First-principles data

(10$\bar{1}$0)-oriented LaPdSb surface [P6$_{3}$/mmc, no. 194], outermost layer a half-occupied layer of La, subsurface PdSb; r²SCAN+rVV10; La surface-atom displacement along the outward normal, referenced to the slab center -0.33 Å
(10$\bar{1}$4)-oriented ZrPt$_{3}$Al$_{2}$ surface [P6$_{3}$/mmc, no. 194], outermost layer Al, subsurface Pt; DFT-r2SCAN; Al surface-atom displacement along the outward normal, referenced to the slab center -0.10 Å